compound  functional  remark  result
P-4m2 AlInP2(100) [zincblende (110)] on Fd-3m Si(110), fit 3  r²SCAN+rVV10  -  work of separation 2.75 J/m²; shortest distance across 2.27 Å; interface dipole -0.28 eV
interface between V(110) and Ti-terminated Ti₂GaC(0001)  r²SCAN+rVV10  -  work of separation 4.79 J/m²; work of adhesion (at most twice the metal's surface energy) 4.79 J/m²; contact angle 50 degrees; spacing 2.39 Å
bct In(001)/body-centered cubic Mo(110) junction, lattice match 3  r²SCAN+rVV10  -  work of separation 2.68 J/m²; shortest distance across 2.81 Å; contact potential -0.676 eV
hexagonal AlN(101̄0)/hexagonal LiO(101̄0) junction  r²SCAN+rVV10  -  work of separation 1.12 J/m²; shortest distance across 1.84 Å; interface dipole 2.26 eV
B1 MgO(100)/orthorhombic Cu₂ZnSiS₄(010) junction  r²SCAN+rVV10  -  work of separation 0.35 J/m²; shortest distance across 2.82 Å; interface dipole -0.20 eV
cubic Ar(111)/hexagonal AlN(101̄0) junction, lattice match 4  r²SCAN+rVV10  -  work of separation 0.184 J/m²; shortest distance across 3.44 Å; interface dipole -0.373 eV
interface between Cd(0001) and SnO(001)  r²SCAN+rVV10  this method failed a lab check: a work of adhesion's change between two substrates  work of separation 0.38 J/m²; work of adhesion (at most twice the metal's surface energy) 0.38 J/m²; contact angle 100 degrees
hexagonal Zr₅Al₃C(101̄0)/cubic ScAs(100) junction  r²SCAN+rVV10  -  work of separation 1.93 J/m²; shortest distance across 2.48 Å; contact potential 0.238 eV
monoclinic Ir₄Si₅(100)/tetragonal NbAs(101) junction  r²SCAN+rVV10  -  work of separation 3.58 J/m²; shortest distance across 2.45 Å; contact potential 0.36 eV
interface between Bi(0001) and CaSnO₃(001)  r²SCAN+rVV10  this method failed a lab check: a work of adhesion's change between two substrates  work of separation 0.47 J/m²; work of adhesion (at most twice the metal's surface energy) 0.47 J/m²
face-centered cubic Al(100)/orthorhombic TiP₂S₆(100) junction  r²SCAN+rVV10  this method failed a lab check: work of separation  work of separation 0.92 J/m²
cubic SiGe(110)/cubic RbI(100) junction  r²SCAN+rVV10  -  work of separation 0.238 J/m²; shortest distance across 2.65 Å; interface dipole 0.979 eV